Calculated properties

Formula  Space group  System  Theory  Remark  Result
LaCr(PO4)2  No. 147  -  r²SCAN+U  -  effective density of states at the valence band edge at 300 K 4e+20 cm^-3; ΔE to next VB (same spin) 0.01 eV; absolute VBM↑–VBM↓ separation 0.84 eV
C6H8N2  No. 14  at 1.5 GPa  PET-MAD-S 1.6+D3(BJ) (machine-learned potential)  -  min. optical phonon freq. at Γ (imag. as negative) 81.17 cm-1
Ba2HoRuO6  No. 225  (111) surface, outermost layer a half-occupied layer of Ho, subsurface BaO3, from the bulk band edges  r2SCAN meta-GGA  4f levels left out  surface electron affinity χ 1.54 eV
La6GaSn  No. 123  -  r2SCAN meta-GGA  -  B0 42 GPa